TmAuIn [P-62m]; r2SCAN; absorption of a small sphere in water (400 to 700 nm): 15 μm²/μm³; absorption of a small sphere in water (700 to 1350 nm): 3.3 μm²/μm³
Fe2Hf3Si4 [C2/m]; MACE-MPA-0 (machine-learned potential); energy of formation: -0.72 eV/atom
Pt5Zn3 [R-3m]; MS0; energy of formation: -0.41 eV/atom
Hf3Fe2Ir [P4/mmm]; r²SCAN with spin–orbit coupling; orbital moments (spins along c, Fe): 0.027 μB